First-principles data

crystal, symmetry, method, result
monoclinic GaAlSn, P21/m, r²SCAN, PDOS(EF) of gallium 4s orbitals per eV per atom of Ga 0.087; PDOS(EF) of gallium 4p orbitals per eV per atom of Ga 0.28; PDOS(EF) of aluminum 3p orbitals per eV per atom of Al 0.25; PDOS(EF) of tin 5s orbitals per eV per atom of Sn 0.066; PDOS(EF) of tin 5p orbitals per eV per atom of Sn 0.40
hexagonal Er5Si3C, P63/mcm, r²SCAN, PDOS(EF) of erbium 5d orbitals per eV per atom of Er 0.66; PDOS(EF) of silicon 3p orbitals per eV per atom of Si 0.62; PDOS(EF) of carbon 2p orbitals per eV per atom of C 0.73